Simulation summary

Boltzmann equation in the hybrid HSE06 run on AlSiCN [Pmn2_1], temperature: 300, grain: 20 finished: mean lattice thermal conductivity at 300 K by the Boltzmann equation in HSE06 = 264.14 W/(m K), lattice thermal conductivity in its worst direction at 300 K by the Boltzmann equation in HSE06 = 241.90 W/(m K), ratio of the best direction's lattice thermal conductivity to the worst's at 300 K by the Boltzmann equation in HSE06 = 1.26, mean width of the phonons, as a share of their frequency, at 300 K by the Boltzmann equation in HSE06 = 0.18 %, share of the lattice thermal conductivity that is tunnelling between modes at 300 K by the Boltzmann equation in HSE06 = 0.04 %, mean lattice thermal conductivity in HSE06 at 300 K in grains of 20 nm = 28.0 W/(m K)